DFT results

germania [No. 65] by HSE → unit-cell volume 243.4 Å³, number of formula units Z 8
AlSc2YN4 [No. 12] by r²SCAN → unit-cell volume 185.4 Å³, number of formula units Z 2, volume per atom 11.59 Å³